Simulation summary

monoclinic C4H12Cu2F4N2O4 [C2/c, #15]
functional: r²SCAN+rVV10
volume of the unit cell: 994.6 Å³
number of atoms in the cell: 112

trigonal AlInPAs [P3m1, #156]
functional: GFN1-xTB (tight binding)
volume of the unit cell: 94.99 Å³
number of formula units Z: 1

rhombohedral InYSe2 [R-3m, #166]
functional: HSE06
unit cell volume (hexagonal axes): 344.2 Å³
number of atoms in the cell: 12

hexagonal Ba4OBr6 [P63mc, #186]
functional: r²SCAN+rVV10
unit-cell volume: 726.0 Å³
number of formula units Z: 2

orthorhombic NbZrN2 [Imma, #74]
functional: PBEsol
conventional cell volume (Z = 8): 356.0 Å³

tetragonal PbCd [P4/mmm, #123]
functional: MACE-MPA-0 (machine-learned potential)
cell volume: 55.54 Å³
number of atoms in the cell: 2

AgZn2BO4 [I-42m]
functional: HSE06
unit cell volume (Z = 2): 167.4 Å³

hexagonal CoLi6Sb2 [P-62m, #189]
functional: PET-OMat-S (machine-learned potential)
volume of the conventional unit cell (9 atoms): 161.5 Å³

triclinic PbSnGa6Pt4Ba4 [P1, #1]
functional: PBEsol
unit cell volume: 384.4 Å³
number of formula units Z: 1

monoclinic dicopper tin trisulfide [Cc, #9]
functional: PET-OMAD-S (machine-learned potential)
cell volume V (Z = 4): 468.4 Å³

orthorhombic HgTlCl3 [Pnma, #62]
functional: r²SCAN-L
cell volume: 570.8 Å³
number of formula units Z: 4

Ta4ReWMnCu [Pmm2]
functional: PET-OMat-S (machine-learned potential)
unit-cell volume: 380.1 Å³
number of atoms in the cell: 24

TeO3 [Fd-3m]
functional: r²SCAN
unit cell volume: 1007 Å³
number of atoms in the cell: 64

rhombohedral V2MnK2O7 [R-3m, #166]
functional: r²SCAN+U
unit-cell volume (hexagonal axes): 631.8 Å³
number of atoms in the cell: 36
volume per atom: 17.55 Å³

monoclinic AgRh2La2 [P2/m, #10]
functional: PET-OMat-S (machine-learned potential)
unit cell volume: 120.0 Å³
number of atoms in the cell: 5
volume per atom: 24.00 Å³

rhombohedral SbGa4NAs4 [R3m, #160]
functional: HSE06
cell volume V (hexagonal axes): 647.7 Å³
number of atoms in the cell: 30
volume per atom: 21.59 Å³

monoclinic Sn3Se3S [P21/m, #11]
functional: r²SCAN+rVV10
cell volume V (Z = 2): 366.7 Å³

cubic perovskite yttrium monoaluminate
functional: PBEsol
cell volume V: 49.80 Å³
number of formula units Z: 1

cubic Au4NF [P-43m, #215]
functional: PBE+D3
cell volume: 114.5 Å³
number of atoms in the cell: 6

NbCo2 [Fd-3m]
functional: PBEsol
cell volume: 293.5 Å³
number of atoms in the cell: 24
volume per atom: 12.23 Å³

monoclinic MoVTi6C6N2 [Pm, #6]
functional: r²SCAN
unit cell volume (Z = 1): 157.2 Å³

hexagonal TaWSb2 [P-6m2, #187]
functional: PBE
conventional cell volume (Z = 1): 82.66 Å³
volume per atom: 20.66 Å³

TiCoGe2Si2 [R3m]
functional: r²SCAN+rVV10
cell volume V (hexagonal axes): 273.8 Å³
number of formula units Z: 3

Si4Ge3Sn [P3m1]
functional: r²SCAN
conventional cell volume: 182.2 Å³
number of formula units Z: 1

orthorhombic Fe2Y2Sr4O9 [Fmmm, #69]
functional: PBE+U
volume of the unit cell: 1178 Å³
number of formula units Z: 4

orthorhombic Ru3TiO8 [Immm, #71]
functional: SevenNet-0 (machine-learned potential)
unit cell volume (Z = 2): 260.2 Å³
volume per atom: 10.84 Å³

tetragonal Ta2HfN [P4/nmm, #129]
functional: r²SCAN
volume of the conventional unit cell (8 atoms): 120.9 Å³

cubic ZnHf [Pm-3m, #221]
functional: PET-OMat-S (machine-learned potential)
volume of the unit cell: 35.97 Å³
number of atoms in the cell: 2

tetragonal Ga2Ag6Ca [P4/mmm, #123]
functional: r²SCAN-L
unit-cell volume (Z = 1): 172.8 Å³

K2NiF4-type dicalcium germanate
functional: rigid-ion Morse (force field)
volume of the conventional unit cell: 164.3 Å³
number of formula units Z: 2

tetragonal Al2PtRu [P4/mmm, #123]
functional: r²SCAN
volume of the unit cell: 54.72 Å³
number of formula units Z: 1

rhombohedral Cd3Hg2S4Se [R3m, #160]
functional: PET-OMat-S (machine-learned potential)
unit cell volume (hexagonal axes): 816.4 Å³
number of formula units Z: 3